r2SCAN+rVV10 gives CsAu(CN)2 (R-3m) a magnetic moment of 0.00 μB/formula unit.
r2SCAN meta-GGA gives AlCrMg14 (P-6m2) a magnetic moment of 0.00 μB/formula unit.
HSE06 hybrid DFT predicts that Cu2CaO4 (I41/a) has a magnetic moment of 0.00 μB/formula unit.
r2SCAN meta-GGA predicts that MoTlLiF6 (P312) (remark: another spin order may be lower) has a magnetic moment of 2.00 μB/formula unit.
rSCAN predicts that nickel chloride (C2/m) (remark: not the ground state) has a magnetic moment of 0.00 μB/formula unit.
r2SCAN meta-GGA predicts that HfScB3 (Cmcm) has a magnetic moment of 0.00 μB/formula unit.
r2SCAN meta-GGA gives Zn3Cu2Li6O8 (Pmm2) a magnetic moment of 0.00 μB/formula unit.
r2SCAN meta-GGA predicts that Hf2CaN3 (P-3m1) has a magnetic moment of 0.00 μB/formula unit.